Computed values

Crystal & Symmetry & Case & Method & Result \\
\hline
Ag$_2$Al$_2$Te$_3$S & C2 & electron carriers & HSE06 + spin-orbit coupling & Seebeck coefficient at 300 K and a carrier concentration of 1e+18 cm⁻³ -279 μV K⁻¹; Seebeck coefficient at 300 K and a carrier concentration of 1e+19 cm⁻³ -111 μV K⁻¹; Seebeck coefficient at 300 K and a carrier concentration of 1e+20 cm⁻³ -30 μV K⁻¹ \\
UB$_2$C & R$\bar{3}$m & - & DFT (r2SCAN) & electron occupation of the 6d subshell per uranium atom 2.3; DOS-weighted average of E − E$_F$ over occupied U 6d states -4.31 eV; electron occupation of the 5f subshell per uranium atom 2.9; DOS-weighted average of E − E$_F$ over occupied U 5f states -0.90 eV; electron occupation of the 2p subshell per boron atom 2.3; DOS-weighted average of E − E$_F$ over occupied B 2p states -4.80 eV \\
KMnAsCl$_6$ & P312 & - & hybrid DFT (HSE06) & maximum absolute site-projected moment within Mn spheres 4.49 Bohr magnetons \\
NdRh2B2C & I4/mmm & - & PBEsol+DMFT & maximum PM-phase persistent d-shell moment 0.025 Bohr magnetons; max. instantaneous d moment 1.226 Bohr magnetons; mass enhancement m*/m 1.052 \\
MnAl intermetallic & Pm$\bar{3}$m & uniaxial strain ∥ [111]: +1.5% & CHGNet 0.3.0 (machine-learned potential) & E$_{strained}$ − E$_{unstrained}$ 0.927 meV atom⁻¹; uniaxial stress σ (positive in tension) 1.578 GPa \\
Ru$_2$Be$_3$ intermetallic & P4/mbm & - & DFT (r2SCAN) & average Bader volume of Ru 21.7 Å^3; average Bader volume of Be 2.1 Å^3 \\
Y$_2$HfRh$_2$ intermetallic & P4/mbm & - & DFT (r2SCAN) & color coordinate L* 77; redness (a*) -2; CIELAB b* (+ yellow, − blue) -3; CIELAB chroma 4 \\
Au$_4$CuSn$_3$ intermetallic & Pmm2 & - & hybrid DFT (HSE06) & average volume per atom 21.5 A^3/atom \\
CoRhIr intermetallic & Imm2 & - & DFT (r2SCAN) & bare plasma frequency ω$_{pl}$ 5.65 eV; square root of the mean-square Fermi velocity 3.58 ×10⁵ m/s; interconnect figure of merit ρλ 6.20 ×10⁻¹⁶ Ω m²; smallest principal plasma frequency 4.94 eV; maximum plasma frequency 6.58 eV; ρλ product along the best axis 4.93 ×10⁻¹⁶ Ω m² \\
Hf$_4$AuC$_2$Bi & P$\bar{6}$m2 & - & DFT (r2SCAN) & V$_{zz}$ at the Bi nucleus -49.9 ×10²¹ V/m²; η of the EFG at Bi 0.00; Bi quadrupolar coupling constant C$_Q$ (absolute value) 509 MHz; highest zero-field quadrupole resonance frequency of the Bi nuclei 84.9 MHz \\
thallium manganese vanadium sulfide (TlMnVS$_3$) & Cmcm & - & r2SCAN shifted to the HSE06 gap & refractive index along the a axis at 589 nm 2.87; refractive index n along [010] at λ = 589 nm 2.82; index of refraction for c-polarized light (589 nm) 2.64 \\
gallium aluminum telluride (GaAlTe$_3$) & Cmc2$_1$ & - & SCAN+rVV10 & enthalpy of formation -0.36 eV per atom \\